First-principles data

Experimentally, FeTa2O6 (Pbcn) has a density of 7.95 g/cm³ (ferrotantalite, mineral). At the r²SCAN+U level, FeTa2O6 in Pbcn shows an energy above hull of 7 meV/atom, a density of 8.16 g/cm³ and a formation energy with spin-orbit coupling of -2.856 eV/atom.

Measurements on Ac2O3 (P-3m1) find a density of 9.19 g/cm³ (hexagonal, 293 K). At the r²SCAN level, Ac2O3 in No. 164 shows an energy above hull of 0.0 meV/atom, a cohesive energy of 6.71 eV/atom, a density of 9.09 g/cm³ and a formation energy with spin-orbit coupling of -3.596 eV/atom.

According to r²SCAN+U, PbCuNiF6 in P-31c has an energy above hull of 36 meV/atom, a density of 5.75 g/cm³ and a formation energy with spin-orbit coupling of -2.172 eV/atom.

According to r²SCAN+rVV10, Na3LaSc2Se6 in No. 12 has an energy above hull of 24 meV/atom, a cohesive energy of 4.57 eV/atom and a density of 4.36 g/cm³.

According to r²SCAN+rVV10, Ba2SeS6 in No. 2 has an energy above hull of 109 meV/atom, a cohesive energy of 3.91 eV/atom and a density of 3.66 g/cm³.

At the r²SCAN level, CmAtO5 in No. 15 (remark: One compound that might be among its lowest competing phases, CmAt3O9 (structure by analogy, space group P2_1/c, with 52 atoms in its primitive cell), went uncalculated, so the energy above the hull may be too low) shows an energy above hull of 140 meV/atom.

According to r²SCAN+rVV10, CsNaMgI4 in No. 11 has an energy above hull of 49 meV/atom, a cohesive energy of 2.79 eV/atom, a density of 3.88 g/cm³ and a formation energy with spin-orbit coupling of -1.412 eV/atom.

In experiments on PbErCuS3 (orthorhombic), the density is 6.932 g/cm³ (calculated from X-ray cell). At the r²SCAN level, PbErCuS3 in Cmcm (remark: 4f levels left out) shows an energy above hull of 0.0 meV/atom, a density of 6.93 g/cm³ and a formation energy with spin-orbit coupling of -1.270 eV/atom.

According to r²SCAN+U, K3UNb2O9 in No. 164 has an energy above hull of 19 meV/atom and a density of 5.50 g/cm³.

According to r²SCAN, Gd2(BO3)F3 in No. 14 has an energy above hull of 11 meV/atom, a cohesive energy of 6.61 eV/atom and a density of 6.72 g/cm³.

At the r²SCAN+U level, Ca3V2O7 in No. 8 shows an energy above hull of 13 meV/atom and a density of 4.00 g/cm³.

At the r²SCAN+rVV10 level, C13H15IO4 in No. 1 shows an energy above hull of 235 meV/atom, a cohesive energy of 4.72 eV/atom, a density of 1.93 g/cm³ and a formation energy with spin-orbit coupling of -0.228 eV/atom.

According to r²SCAN+rVV10, C8H5FeNO2S in No. 2 has an energy above hull of 341 meV/atom, a cohesive energy of 5.23 eV/atom and a density of 1.82 g/cm³.

According to r²SCAN+U, Sr2CoGaO5 in Cmc21 has an energy above hull of 70 meV/atom and a density of 5.45 g/cm³.

Measurements on Mn(NO3)2 (orthorhombic) find a density of 2.2 g/cm³ (298 K). At the r²SCAN+U level, Mn(NO3)2 in No. 205 shows an energy above hull of 0.0 meV/atom and a density of 2.64 g/cm³.

According to r²SCAN, NaCd2ScF8 in No. 65 has an energy above hull of 37 meV/atom, a cohesive energy of 4.33 eV/atom and a density of 4.24 g/cm³.